First-principles data

According to DFT-PBE, Cs2LiGaF6 in P-3m1 has a unit cell volume of 182.3 Å³ and a number of formula units Z of 1. At the WC level, zinc monoselenide in P42/mnm shows a unit cell volume (Z = 4) of 188.0 Å³. At the DFT-PBEsol level, Ti2AuN in P63/mmc shows a unit cell volume of 104.2 Å³ and a number of formula units Z of 2. At the rVV10 level, 1T-tantalum(IV) selenide in P-3m1 shows a unit cell volume of 68.26 Å³ and a number of formula units Z of 1.